Simulation summary

Q: What does HSE give for rhombohedral tantalum cobalt nickel silicide Ta$_{2}$CoNiSi$_{2}$ (R$\bar{3}$m, #166)?
A: The cell volume V (hexagonal axes) is 272.7 Å³ and the number of formula units Z is 3.

Task: estimate the GGA-PBEsol result for KNiRhCl6 (P-31c).
Answer: unit-cell volume (Z = 2) 447.5 Å³

Q: What does PET-OMat-S+D3(BJ) (machine-learned potential) give for tetragonal La$_{8}$As$_{4}$Sb$_{3}$P (I4/mmm, #139)?
A: The volume of the conventional unit cell is 971.8 Å³ and the number of atoms in the cell is 32.

Task: estimate the MACE-MPA-0 (machine-learned potential) result for monoclinic hafnium vanadium nitride Hf$_{3}$V$_{4}$N$_{7}$ (C2/m, #12).
Answer: cell volume 287.6 Å³ and number of formula units Z 2

Q: What does PET-OMAD-S+D3(BJ) (machine-learned potential) give for trigonal AlSeCl (P3m1, #156)?
A: The cell volume V is 73.15 Å³ and the number of atoms in the cell is 3.

Task: estimate the GGA-PBEsol result for orthorhombic niobium cobalt phosphide NbCo$_{3}$P$_{2}$ (Pmmn, #59).
Answer: unit cell volume (Z = 6) 414.0 Å³ and volume per atom 11.50 Å³

Task: estimate the GGA-PBEsol result for NaInSTe (Cc).
Answer: unit-cell volume 498.7 Å³ and number of formula units Z 4

Task: estimate the DFT-LDA result for Zr6PtCu (Pm-3).
Answer: cell volume (Z = 1) 152.0 Å³